Computed values

Formula  Symmetry  Functional  Result
HfTi6N7  I4/mmm  PET-OMat-S (machine-learned potential)  unit cell volume (28 atoms) 279.6 Å³; volume per atom 9.987 Å³
Na2O  P42/mnm  GGA-PBEsol  unit cell volume (6 atoms) 99.25 Å³
Ba2Ag2HfSe5  C2/m  r2SCAN+rVV10  unit cell volume (20 atoms) 527.0 Å³
NaLuBi2O6  R3  BLYP  unit cell volume (hexagonal axes, Z = 3) 473.5 Å³
SrCaNCl  R3m  GGA-PBE  unit cell volume (hexagonal axes, Z = 3) 256.1 Å³
Pt2Ni5  I4/mmm  GGA-PBEsol  unit cell volume (14 atoms) 166.1 Å³; volume per atom 11.87 Å³
CsKGa2O4  Pbca  r2SCAN+rVV10  unit cell volume (64 atoms) 1048 Å³; volume per atom 16.37 Å³
Lu2Ir3Si  R-3m  r²SCAN  unit cell volume (hexagonal axes, Z = 3) 301.5 Å³